wurtzite-derived Zn2SbN3 (space group Cmc21, orthorhombic) was studied in HSE06, where its unit cell volume (24 atoms) equals 310.6 Å³.